Calculated properties

With MACE-MPA-0 (machine-learned potential), we obtain for TlPrCdSe3 (Cmcm, no. 63) a shear modulus (Hill average) of 6.86 GPa, a Young's modulus (Hill average) of 18.60 GPa, a Poisson's ratio (Hill average) of 0.355, a longitudinal speed of sound in a polycrystal of 2.228 km/s, a transverse speed of sound in a polycrystal of 1.056 km/s and an elastic Debye temperature of 112.3 K. With r²SCAN, we obtain for Hg3Zn3Se5Te (P3m1) a shear modulus (Hill average) of 18.38 GPa, a Young's modulus (Hill average) of 49.41 GPa, an elastic constant C11 of 75.42 GPa, an elastic constant C12 of 41.18 GPa and an elastic constant C13 of 35.64 GPa. With PET-OMat-S (machine-learned potential), we obtain for Sr2TaPt4Si3 (P-4m2, no. 115) a shear modulus (Hill average) of 32.96 GPa, a Young's modulus (Hill average) of 90.49 GPa, an elastic constant C11 of 157.7 GPa, an elastic constant C12 of 74.05 GPa, an elastic constant C13 of 115.9 GPa and an elastic constant C33 of 162.8 GPa. Calculations on SrCuPtGe2 (I-4m2, no. 119) with PET-OMat-S (machine-learned potential) yield a shear modulus (Hill average) of 16.71 GPa, a Young's modulus (Hill average) of 46.61 GPa, an elastic constant C11 of 129.5 GPa, an elastic constant C12 of 28.22 GPa, an elastic constant C13 of 60.47 GPa and an elastic constant C33 of 109.7 GPa. With SevenNet-0 (machine-learned potential), we obtain for NiBiSe (Pmn21) a shear modulus (Hill average) of 15.49 GPa, a Young's modulus (Hill average) of 43.68 GPa, a Poisson's ratio (Hill average) of 0.410, a longitudinal speed of sound in a polycrystal of 3.324 km/s, a transverse speed of sound in a polycrystal of 1.298 km/s and an elastic Debye temperature of 159.1 K. Calculations on K2Ta2SeS3 (P3m1, no. 156) with PET-OMat-S (machine-learned potential) yield a shear modulus (Hill average) of 43.72 GPa, a Young's modulus (Hill average) of 109.0 GPa, an elastic constant C11 of 136.5 GPa, an elastic constant C12 of 55.27 GPa, an elastic constant C13 of 29.57 GPa and an elastic constant C33 of 142.8 GPa. With PET-MAD-S 1.6 (machine-learned potential), we obtain for PdCu5 (P-62m) a shear modulus (Hill average) of 51.77 GPa, a Young's modulus (Hill average) of 137.5 GPa, an elastic constant C11 of 207.7 GPa, an elastic constant C12 of 112.1 GPa, an elastic constant C13 of 80.80 GPa and an elastic constant C33 of 236.6 GPa. With MACE-MPA-0+D3(BJ) (machine-learned potential), we obtain for Ca2PtO4 (Pbam, no. 55) a shear modulus (Hill average) of 54.77 GPa, a Young's modulus (Hill average) of 143.6 GPa, a Poisson's ratio (Hill average) of 0.311, a longitudinal speed of sound in a polycrystal of 5.568 km/s, a transverse speed of sound in a polycrystal of 2.917 km/s and an elastic Debye temperature of 418.5 K.